First-principles data

Task: estimate the DFT (r2SCAN) result for ZrTiBi (space group I4/mmm).
Answer: energy above the convex hull 9 meV per atom, cohesive energy of the solid 4.58 eV per atom, DOS at the Fermi level 0.47 per eV per atom, bare Sommerfeld coefficient 3.30 mJ/(mol K²), calculated density 8.76 g/cm³ and formation energy with SOC -0.328 eV per atom

Task: estimate the DFT (r2SCAN) result for YCr2Si2 (space group I4/mmm).
Answer: energy above the convex hull 0.0 meV per atom, cohesive energy of the solid 4.65 eV per atom, DOS at the Fermi level 0.43 per eV per atom, bare Sommerfeld coefficient 5.10 mJ/(mol K²) and calculated density 4.88 g/cm³

Task: estimate the DFT (r2SCAN) result for SrCaPdGa (space group Amm2).
Answer: energy above the convex hull 46 meV per atom, cohesive energy of the solid 3.29 eV per atom, DOS at the Fermi level 0.57 per eV per atom, bare Sommerfeld coefficient 5.36 mJ/(mol K²) and calculated density 4.56 g/cm³

Q: What does DFT (r2SCAN) give for CaRu2B6 (space group Immm)?
A: The energy above the convex hull is 100 meV per atom, the cohesive energy of the solid is 6.11 eV per atom, the DOS at the Fermi level is 0.38 per eV per atom, the bare Sommerfeld coefficient is 8.10 mJ/(mol K²) and the calculated density is 5.72 g/cm³.